First-principles data

Within BEEF-vdW, Cu2Ta in Immm, no. 71 is found to have a cell volume (6 atoms) of 85.90 Å³.

TiAsH in F-43m was studied in TM, where its unit cell volume equals 185.2 Å³, its number of formula units Z equals 4 and its volume per atom equals 15.43 Å³.